Simulation summary

r²SCAN predicts that BeTaBO$_{5}$ [P4/nmm] has a cell volume V (16 atoms) of 159.8 Å³.
PBE+D3(BJ) predicts that WReSe4 [P-6m2] has a cell volume V of 117.9 Å³ and a number of atoms in the cell of 6.
r²SCAN gives Sr$_{2}$Pd$_{2}$SiP [P$\bar{6}$m2] a cell volume V (6 atoms) of 137.3 Å³.
PET-OMAD-S (machine-learned potential) predicts that Hg$_{2}$ZnS$_{2}$Se [I$\bar{4}$m2] has a cell volume V (12 atoms) of 289.6 Å³.
r²SCAN predicts that Sc4As3Se [R-3m] has a cell volume V (hexagonal axes) of 492.5 Å³ and a number of atoms in the cell of 24.
PBE+D3 gives zircon-type LuPO4 [I41/amd] a cell volume V (Z = 4) of 280.6 Å³.
GGA-PBE gives ScGaN$_{2}$ [Pmmn] a cell volume V of 85.51 Å³ and a number of formula units Z of 2.
SevenNet-0 (machine-learned potential) predicts that PbGeSi$_{2}$O$_{8}$ [C2] has a cell volume V of 386.1 Å³ and a number of atoms in the cell of 24.
GGA-PBEsol gives fluorite-type AuIn$_{2}$ a cell volume V of 280.3 Å³, a number of formula units Z of 4 and a volume per atom of 23.36 Å³.
GGA-PBEsol predicts that Co3Pd2Fe3 [P3m1] has a cell volume V of 95.73 Å³, a number of atoms in the cell of 8 and a volume per atom of 11.97 Å³.
r²SCAN+rVV10 gives GaMoTe$_{2}$ [C2/m] a cell volume V (48 atoms) of 1538 Å³.
r²SCAN gives Na$_{5}$Zr$_{2}$F$_{13}$ [C2/m] a cell volume V of 528.4 Å³ and a number of formula units Z of 2.